K2NaNbO8 [I-42m] by GGA-PBEsol → orientationally averaged effective hole mass (harmonic average) 3.200 m₀, C11 88.29 GPa, C12 17.21 GPa, C13 20.95 GPa, C33 36.77 GPa
HfPtS3Te [P3m1], under uniaxial strain of +4.5% in the [0001] direction by rev-vdW-DF2 (remark: doubtful: the gap is so narrow that the bands may be inverted) → orientationally averaged effective hole mass (harmonic average) 2.789 m₀